{"compound": "bct tin", "space_group": "I4/mmm", "method": "DFT (r2SCAN)", "cell volume V [Å³]": 54.41, "number of atoms in the cell": 2, "volume per atom [Å³]": 27.21}
{"compound": "magnesium oxide", "space_group": "Fm-3m", "method": "PET-OMat-S (machine-learned potential)", "cell volume V (Z = 4) [Å³]": 77.13}
{"compound": "Zr4As3O", "space_group": "Cmmm", "method": "SevenNet-l3i5 (machine-learned potential)", "cell volume V (Z = 2) [Å³]": 302.6, "volume per atom [Å³]": 18.91}
{"compound": "WMoCo8Al2", "space_group": "P3m1", "method": "SevenNet-l3i5 (machine-learned potential)", "cell volume V [Å³]": 145.7, "number of formula units Z": 1, "volume per atom [Å³]": 12.14}
{"compound": "TaNbNi", "space_group": "P4/nmm", "method": "SevenNet-l3i5 (machine-learned potential)", "cell volume V [Å³]": 95.21, "number of formula units Z": 2}
{"compound": "Ga2SnTe", "space_group": "I-42d", "method": "TM", "cell volume V [Å³]": 469.4, "number of atoms in the cell": 16, "volume per atom [Å³]": 29.34}
{"compound": "TaNbC2", "space_group": "P4/mmm", "method": "DFT (PBEsol)", "cell volume V [Å³]": 43.87, "number of atoms in the cell": 4, "volume per atom [Å³]": 10.97}
{"compound": "La2ThAl3", "space_group": "P6_3/mmc", "method": "DFT (r2SCAN)", "cell volume V [Å³]": 323.6, "number of atoms in the cell": 12}
{"compound": "Ge3Si5", "space_group": "P3m1", "method": "DFT-LDA", "cell volume V [Å³]": 162.6, "number of atoms in the cell": 8}
{"compound": "Rb2ZnO2", "space_group": "Ibam", "method": "DFT (r2SCAN)", "cell volume V [Å³]": 376.6, "number of atoms in the cell": 20}
{"compound": "LaSiN2H", "space_group": "Pca2_1", "method": "DFT (PBEsol)", "cell volume V (Z = 4) [Å³]": 243.8}
{"compound": "Cd2Zn2S3Se", "space_group": "Amm2", "method": "DFT-LDA", "cell volume V [Å³]": 354.3, "number of atoms in the cell": 16, "volume per atom [Å³]": 22.15}
{"compound": "Mo4TcSiB2", "space_group": "I4/mcm", "method": "DFT (r2SCAN)", "cell volume V [Å³]": 396.2, "number of formula units Z": 4, "volume per atom [Å³]": 12.38}
{"compound": "YNiBC", "space_group": "P4/nmm", "method": "DFT (r2SCAN)", "cell volume V [Å³]": 96.32, "number of atoms in the cell": 8, "volume per atom [Å³]": 12.04}
{"compound": "MgNiPtIn", "space_group": "F-43m", "method": "DFT (r2SCAN)", "cell volume V (Z = 4) [Å³]": 249.9}
{"compound": "magnesium hexafluorosilicate", "space_group": "Fm-3m", "method": "DFT (r2SCAN)", "cell volume V (32 atoms) [Å³]": 391.4}
{"compound": "silver indium tungstate", "space_group": "P2", "method": "PET-OMAD-S+D3(BJ) (machine-learned potential)", "cell volume V [Å³]": 145.6, "number of formula units Z": 1}
{"compound": "C4H8N2OS", "space_group": "P2_1/c", "method": "PET-OMAD-S+D3(BJ) (machine-learned potential)", "remark": "doubtful: it relaxed to a cell whose proportions differ from the given one's by over 8%", "cell volume V (Z = 4) [Å³]": 584.5, "volume per atom [Å³]": 9.133}
{"compound": "La4CuP4O", "space_group": "C2/m", "method": "r2SCAN+rVV10", "cell volume V [Å³]": 934.8, "number of formula units Z": 4}
{"compound": "Ca2Co12Si7", "space_group": "P-6", "method": "DFT (r2SCAN)", "cell volume V [Å³]": 260.4, "number of formula units Z": 1}
{"compound": "Cd3HgS4", "space_group": "P-4m2", "method": "DFT (PBE)", "cell volume V [Å³]": 210.8, "number of formula units Z": 1, "volume per atom [Å³]": 26.35}
{"compound": "Cs2NaAs3O9", "space_group": "P2_1/c", "method": "DFT (r2SCAN)", "cell volume V (Z = 4) [Å³]": 1083}
{"compound": "TaTiAlMo5", "space_group": "I4mm", "method": "PET-OMat-S (machine-learned potential)", "cell volume V (16 atoms) [Å³]": 255.8}
{"compound": "Ba2TiMnO6", "space_group": "Fm-3m", "method": "HISS", "remark": "not the ground state", "cell volume V (40 atoms) [Å³]": 479.2, "volume per atom [Å³]": 11.98}